| Formula | Symmetry | Method | Result |
|---|---|---|---|
| Hf6CO2 | P-31m, trigonal | r2SCAN meta-GGA | unit cell volume (Z = 1) 140.0 Å³ |
| Mo2V3ZrGe4 | Amm2, orthorhombic | PET-OMat-S (machine-learned potential) | conventional cell volume (Z = 2) 311.3 Å³ |
| Re4TiN3 | P-6m2, hexagonal | r2SCAN meta-GGA | conventional cell volume 87.52 Å³; number of atoms in the cell 8 |
| Mo3Ta3C4Si2 | P-3m1, trigonal | DFT (PBE) | volume of the conventional unit cell (12 atoms) 150.1 Å³; volume per atom 12.51 Å³ |
| CrSm3BeS7 | P63, hexagonal | DFT (PBE) | conventional cell volume (24 atoms) 499.4 Å³ |
| Hg4BeS5 | R3m, rhombohedral | PET-OMat-S (machine-learned potential) | conventional cell volume (hexagonal axes) 729.1 Å³; number of formula units Z 3 |
| Ni2H | R-3m, rhombohedral | PET-OMat-S (machine-learned potential) | unit cell volume (hexagonal axes) 70.51 Å³; number of atoms in the cell 9 |
| tetragonal Ta | P42/mnm, tetragonal | SevenNet-0 (machine-learned potential) | volume of the conventional unit cell 561.5 Å³; number of atoms in the cell 30 |
| CaAuAl | P4/nmm | r2SCAN+SOC | volume of the conventional unit cell (6 atoms) 131.7 Å³ |
| RbMgH2F | P4/mmm | DFT-LDA | cell volume 63.56 Å³; number of atoms in the cell 5 |
| Th2PaO5Te | P4/nmm | r2SCAN+rVV10 | volume of the conventional unit cell 306.7 Å³; number of formula units Z 2; volume per atom 17.04 Å³ |
| NbTi2CP2 | P3m1, trigonal | DFT (PBEsol) | unit-cell volume (6 atoms) 81.28 Å³ |